compound & symmetry & functional & result \\
\hline
IrRh$_2$Y$_3$ & No. 164 & DFT-r2SCAN & unit-cell volume 239.0 Å³; number of formula units Z 2 \\
NiCoW$_2$ & No. 47 & DFT (LDA) & unit-cell volume 50.30 Å³; number of atoms in the cell 4 \\